Simulation summary

compound & symmetry & system & theory & result \\
\hline
SrMg(CO$_3$)$_2$ & R-3 & temp. 300 K & r²SCAN & isochoric heat capacity 2.27 MJ/(m³ K) \\
SnSbO$_4$ & Cmmm & temp. 300 K & r²SCAN & isochoric heat capacity 2.56 MJ/(m³ K); cubic forces at classical thermal displacements percent of harmonic 14 \\
Pd(SO$_4$)$_2$ & C2/m & temp. 300 K & r2SCAN+rVV10 & isochoric heat capacity 2.06 MJ/(m³ K) \\